Simulation summary

Within r²SCAN+rVV10, YInTeS (R3m) is found to have an occupation n_5p per Te atom of 4.5, a band center ε_5p − E_VBM of occupied Te states of -2.97 eV, an occupation n_3p per S atom of 4.7 and a band center ε_3p − E_VBM of occupied S states of -3.45 eV.

C20H6F10N2O2 (P-1) was studied in r²SCAN+rVV10, where its occupation n_2p per C atom equals 2.4, its band center ε_2p − E_VBM of occupied C states equals -5.42 eV, its occupation n_1s per H atom equals 0.6, its band center ε_1s − E_VBM of occupied H states equals -6.09 eV, its occupation n_2p per O atom equals 4.7 and its band center ε_2p − E_VBM of occupied O states equals -3.09 eV.

Sr2PdGa3 (Pmm2) was studied in DFT (r2SCAN), where its occupation n_4d per Pd atom equals 9.5, its occupied Pd 4d band centre relative to EF equals -2.97 eV, its occupation n_4s per Ga atom equals 1.3, its occupied Ga 4s band centre relative to EF equals -6.28 eV, its occupation n_4p per Ga atom equals 2.5 and its occupied Ga 4p band centre relative to EF equals -2.02 eV.

LaPd5As2 (Immm) was studied in DFT (r2SCAN), where its occupation n_4s per As atom equals 1.5, its occupied As 4s band centre relative to EF equals -12.08 eV, its occupation n_4p per As atom equals 3.5 and its occupied As 4p band centre relative to EF equals -4.41 eV.

Within DFT (r2SCAN), Sc₂Mo₄Zn₃C₃ (C2/c) is found to have an occupation n_2p per C atom of 3.2 and an occupied C 2p band centre relative to EF of -4.79 eV.

Within DFT (r2SCAN), Nb₅Ru₆Pd (Immm) is found to have an occupation n_4d per Nb atom of 4.0, an occupied Nb 4d band centre relative to EF of -3.41 eV, an occupation n_4d per Ru atom of 7.3, an occupied Ru 4d band centre relative to EF of -3.11 eV, an occupation n_4d per Pd atom of 9.2 and an occupied Pd 4d band centre relative to EF of -3.57 eV.

La₃Mg₃IrPt₂ (P6̄2m) was studied in DFT (r2SCAN), where its occupation n_5d per La atom equals 2.4, its occupied La 5d band centre relative to EF equals -2.47 eV, its occupation n_4f per La atom equals 0.2, its occupied La 4f band centre relative to EF equals -2.17 eV, its occupation n_5d per Ir atom equals 8.5 and its occupied Ir 5d band centre relative to EF equals -2.33 eV.

Mg2Am3Sb3O14 (R-3m) was studied in DFT (r2SCAN), where its occupation n_6d per Am atom equals 1.1, its band center ε_6d − E_VBM of occupied Am states equals -4.92 eV, its occupation n_5f per Am atom equals 6.2, its band center ε_5f − E_VBM of occupied Am states equals -0.95 eV, its occupation n_5s per Sb atom equals 0.7 and its band center ε_5s − E_VBM of occupied Sb states equals -10.27 eV.

Na₆O(AsO₄)Br (F4̄3m) was studied in DFT (r2SCAN), where its occupation n_4p per Br atom equals 5.7 and its band center ε_4p − E_VBM of occupied Br states equals -2.31 eV.

HfV₅Ga₆ (Cmmm) was studied in DFT (r2SCAN), where its occupation n_4p per Ga atom equals 2.4 and its occupied Ga 4p band centre relative to EF equals -3.83 eV.

Within r²SCAN+rVV10, RbCuCdSe₂ (Cmme) is found to have an occupation n_4p per Rb atom of 6.0, a band center ε_4p − E_VBM of occupied Rb states of -11.06 eV, an occupation n_3d per Cu atom of 9.8, a band center ε_3d − E_VBM of occupied Cu states of -1.37 eV, an occupation n_4d per Cd atom of 10 and a band center ε_4d − E_VBM of occupied Cd states of -8.30 eV.

BaAl₁₁ (I4₁/amd) was studied in DFT (r2SCAN), where its occupation n_5p per Ba atom equals 5.9, its occupied Ba 5p band centre relative to EF equals -13.64 eV, its occupation n_3p per Al atom equals 2.1 and its occupied Al 3p band centre relative to EF equals -4.03 eV.

Within DFT (r2SCAN), Tm₄O₄(BO₃)Cl (P2₁/c) is found to have an occupation n_5d per Tm atom of 1.2, a band center ε_5d − E_VBM of occupied Tm states of -2.40 eV, an occupation n_2p per B atom of 1.0, a band center ε_2p − E_VBM of occupied B states of -4.71 eV, an occupation n_2p per O atom of 4.9 and a band center ε_2p − E_VBM of occupied O states of -2.01 eV.

Within r²SCAN+rVV10, FrAgCu₂Se₂ (C2/m) is found to have an occupation n_4d per Ag atom of 9.8, a band center ε_4d − E_VBM of occupied Ag states of -4.11 eV, an occupation n_3d per Cu atom of 9.8, a band center ε_3d − E_VBM of occupied Cu states of -2.03 eV, an occupation n_4p per Se atom of 4.9 and a band center ε_4p − E_VBM of occupied Se states of -2.87 eV.

Within DFT (r2SCAN), GdYbRh2B2N2 (P4mm) is found to have an occupation n_2p per N atom of 4.0 and an occupied N 2p band centre relative to EF of -4.29 eV.

UTeF (P6̄m2) was studied in DFT (r2SCAN), where its occupation n_5p per Te atom equals 4.4, its occupied Te 5p band centre relative to EF equals -3.09 eV, its occupation n_2p per F atom equals 5.5 and its occupied F 2p band centre relative to EF equals -7.29 eV.

Within DFT (r2SCAN), Pt₆Cu₅Si (Immm) is found to have an occupation n_5d per Pt atom of 9.1, an occupied Pt 5d band centre relative to EF of -3.38 eV, an occupation n_3d per Cu atom of 9.7, an occupied Cu 3d band centre relative to EF of -2.36 eV, an occupation n_3p per Si atom of 2.8 and an occupied Si 3p band centre relative to EF of -5.55 eV.

UCoH₆ (R3̄m) was studied in DFT (r2SCAN), where its occupation n_6d per U atom equals 2.1, its occupied U 6d band centre relative to EF equals -5.24 eV, its occupation n_5f per U atom equals 3.2, its occupied U 5f band centre relative to EF equals -0.51 eV, its occupation n_3d per Co atom equals 7.9 and its occupied Co 3d band centre relative to EF equals -3.03 eV.

Within r²SCAN+rVV10, Sn₃(P₂O₇)₂ (P1̄) is found to have an occupation n_5s per Sn atom of 1.3, a band center ε_5s − E_VBM of occupied Sn states of -3.94 eV, an occupation n_5p per Sn atom of 1.0, a band center ε_5p − E_VBM of occupied Sn states of -4.69 eV, an occupation n_3p per P atom of 1.1 and a band center ε_3p − E_VBM of occupied P states of -6.47 eV.

Within DFT (r2SCAN), LaMg2Sn2 (I4/mmm) is found to have an occupation n_5p per Sn atom of 3.6 and an occupied Sn 5p band centre relative to EF of -2.53 eV.

Y4CoIn (C2/c) was studied in DFT (r2SCAN), where its occupation n_4d per Y atom equals 2.0, its occupied Y 4d band centre relative to EF equals -1.43 eV, its occupation n_3d per Co atom equals 7.9, its occupied Co 3d band centre relative to EF equals -1.92 eV, its occupation n_5s per In atom equals 1.2 and its occupied In 5s band centre relative to EF equals -5.67 eV.

Sc3CoAg (Fmmm) was studied in DFT (r2SCAN), where its occupation n_3d per Sc atom equals 1.9, its occupied Sc 3d band centre relative to EF equals -1.52 eV, its occupation n_3d per Co atom equals 7.9, its occupied Co 3d band centre relative to EF equals -1.91 eV, its occupation n_4d per Ag atom equals 9.7 and its occupied Ag 4d band centre relative to EF equals -5.28 eV.

Within DFT (r2SCAN), Ni₃Zn₂In (P4/mmm) is found to have an occupation n_3d per Ni atom of 9.0, an occupied Ni 3d band centre relative to EF of -1.76 eV, an occupation n_3d per Zn atom of 10, an occupied Zn 3d band centre relative to EF of -7.39 eV, an occupation n_5s per In atom of 1.1 and an occupied In 5s band centre relative to EF of -6.89 eV.

MgAg₆Al₅ (Cmmm) was studied in DFT (r2SCAN), where its occupation n_4d per Ag atom equals 9.8, its occupied Ag 4d band centre relative to EF equals -5.96 eV, its occupation n_3p per Al atom equals 2.6 and its occupied Al 3p band centre relative to EF equals -3.98 eV.